| Crystal | Space group | Method | Magnetic moment [μB per atom] |
|---|---|---|---|
| NaAl2WO6 | C2/c | r²SCAN+U | 0.0 |
| Mn2Ru2PdPt5Ni6 | Fmm2 | PBEsol | 0.6 |